* CaLa3Fe in Pm-3m: DFT-r2SCAN mean sphere-integrated spin moment per Fe atom 1.48 μB
* Sc4FeBi in C2/c: DFT-r2SCAN mean sphere-integrated spin moment per Fe atom 1.93 μB
* Ti4VMn in C2/m: DFT-r2SCAN mean sphere-integrated spin moment per V atom 1.51 μB, mean sphere-integrated spin moment per Mn atom 3.34 μB